Compound  Space group  Functional  Remark  Result
monoclinic Cl2NbSe2  #12  rev-vdW-DF2  -  cell volume V 474.2 Å³; number of formula units Z 4; volume per atom 23.71 Å³
trigonal As5In6P  #156  DFT (PBEsol)  -  cell volume 332.7 Å³; number of formula units Z 1; volume per atom 27.73 Å³
monoclinic GeHfO7Y2  #8  DFT (PBEsol)  -  unit cell volume 328.2 Å³; number of atoms in the cell 22
tetragonal AsCMg2Y  #99  DFT (PBEsol)  doubtful: it relaxed to a cell whose proportions differ from the given one's by over 8%  unit cell volume (Z = 1) 89.84 Å³; volume per atom 17.97 Å³
hexagonal AlCo2Nb  #194  DFT (r2SCAN)  -  unit cell volume (Z = 2) 109.0 Å³; volume per atom 13.63 Å³
monoclinic K2Na2Se4Zr  #12  DFT (PBEsol)  -  unit cell volume 515.6 Å³; number of formula units Z 2
hexagonal NbC (niobium carbide)  #187  MACE-MPA-0 (machine-learned potential)  -  cell volume V (Z = 1) 23.51 Å³
rock-salt gallium nitride  -  DFT (PBE)  -  cell volume 78.70 Å³; number of formula units Z 4; volume per atom 9.838 Å³